Task: estimate the r2SCAN+rVV10 result for C14H14CoO7 (C2/c).
Answer: cell volume V 1295 Å³ and number of formula units Z 4

Task: estimate the r²SCAN result for calcium perchlorate (C2/m).
Answer: cell volume V (Z = 2) 340.8 Å³ and volume per atom 15.49 Å³

Q: What does r²SCAN give for ThAl (Cmcm)?
A: The cell volume V is 215.1 Å³ and the number of formula units Z is 4.

Q: What does r²SCAN give for Au4Ge (P4/nbm)?
A: The cell volume V (Z = 2) is 186.6 Å³.

Q: What does optB86b-vdW give for CdAlSbS (R3m)?
A: The cell volume V (hexagonal axes, Z = 3) is 330.3 Å³.

Task: estimate the r²SCAN result for Zr4CuC2N (R-3m).
Answer: cell volume V (hexagonal axes, 24 atoms) 340.8 Å³

Task: estimate the r2SCAN+U+rVV10 result for FeSnO(BO3) (Pnma).
Answer: cell volume V 343.8 Å³, number of atoms in the cell 28 and volume per atom 12.28 Å³

Q: What does r²SCAN give for LiLu2CuSe4 (Pmc2_1)?
A: The cell volume V (Z = 2) is 366.6 Å³.